{"formula": "tetragonal Eu4Na5Si4O16F", "sg": "I-4", "case": "at a temperature of 300 K", "xc": "r2SCAN meta-GGA", "lattice thermal conductivity along the a axis within a single 100 nm grain [W/m·K]": 0.90, "phonon thermal conductivity in the b direction inside one 100 nm grain [W/m·K]": 0.90, "κ_L along c in a single 100 nm grain [W/m·K]": 1.1}
{"formula": "orthorhombic NiTeO4", "sg": "Imma", "case": "at a temperature of 300 K", "xc": "r²SCAN+U", "lattice thermal conductivity along the a axis within a single 100 nm grain [W/m·K]": 6.3, "phonon thermal conductivity in the b direction inside one 100 nm grain [W/m·K]": 12, "κ_L along c in a single 100 nm grain [W/m·K]": 6.3}
{"formula": "Ag3FeV2O8", "sg": "C2/c", "case": "at 300 K", "xc": "r²SCAN+U", "lattice thermal conductivity along the a axis within a single 100 nm grain [W/m·K]": 1.1, "phonon thermal conductivity in the b direction inside one 100 nm grain [W/m·K]": 0.93, "κ_L along c in a single 100 nm grain [W/m·K]": 0.75}
{"formula": "CuSbTe2", "sg": "Pnma", "case": "at 300 K", "xc": "r²SCAN+rVV10", "lattice thermal conductivity along the a axis within a single 100 nm grain [W/m·K]": 0.94, "phonon thermal conductivity in the b direction inside one 100 nm grain [W/m·K]": 1.5, "κ_L along c in a single 100 nm grain [W/m·K]": 0.58}
{"formula": "AlTaO4", "sg": "I41md", "case": "at 600 K", "xc": "r2SCAN meta-GGA", "lattice thermal conductivity along the a axis within a single 100 nm grain [W/m·K]": 3.8, "phonon thermal conductivity in the b direction inside one 100 nm grain [W/m·K]": 3.8, "κ_L along c in a single 100 nm grain [W/m·K]": 3.9}
{"formula": "trigonal Li4P2S6", "sg": "P-3m1", "case": "at a temperature of 300 K", "xc": "r2SCAN meta-GGA", "lattice thermal conductivity along the a axis within a single 100 nm grain [W/m·K]": 1.5, "phonon thermal conductivity in the b direction inside one 100 nm grain [W/m·K]": 1.5, "κ_L along c in a single 100 nm grain [W/m·K]": 1.2}
{"formula": "ScInIrO6", "sg": "P-31c", "case": "at 600 K", "xc": "r2SCAN meta-GGA", "lattice thermal conductivity along the a axis within a single 100 nm grain [W/m·K]": 3.5, "phonon thermal conductivity in the b direction inside one 100 nm grain [W/m·K]": 3.5, "κ_L along c in a single 100 nm grain [W/m·K]": 3.1}
{"formula": "NdPO4", "sg": "P21/c", "case": "at 300 K", "xc": "r2SCAN meta-GGA", "lattice thermal conductivity along the a axis within a single 100 nm grain [W/m·K]": 3.3, "phonon thermal conductivity in the b direction inside one 100 nm grain [W/m·K]": 2.6, "κ_L along c in a single 100 nm grain [W/m·K]": 3.0}
{"formula": "RbBe2(BO3)F2", "sg": "R-3c", "case": "at 300 K", "xc": "r2SCAN meta-GGA", "lattice thermal conductivity along the a axis within a single 100 nm grain [W/m·K]": 4.4, "phonon thermal conductivity in the b direction inside one 100 nm grain [W/m·K]": 4.4, "κ_L along c in a single 100 nm grain [W/m·K]": 0.98}
{"formula": "Al2CS", "sg": "P-4m2", "case": "at 600 K", "xc": "r2SCAN meta-GGA", "lattice thermal conductivity along the a axis within a single 100 nm grain [W/m·K]": 27, "phonon thermal conductivity in the b direction inside one 100 nm grain [W/m·K]": 27, "κ_L along c in a single 100 nm grain [W/m·K]": 17}
{"formula": "SrLaCoO4", "sg": "Cmcm", "case": "at 300 K", "xc": "r²SCAN+U", "lattice thermal conductivity along the a axis within a single 100 nm grain [W/m·K]": 3.6, "phonon thermal conductivity in the b direction inside one 100 nm grain [W/m·K]": 2.6, "κ_L along c in a single 100 nm grain [W/m·K]": 3.7}
{"formula": "triclinic U3NiO10", "sg": "P-1", "case": "at a temperature of 300 K", "xc": "r²SCAN+U", "lattice thermal conductivity along the a axis within a single 100 nm grain [W/m·K]": 3.4, "phonon thermal conductivity in the b direction inside one 100 nm grain [W/m·K]": 3.9, "κ_L along c in a single 100 nm grain [W/m·K]": 3.1}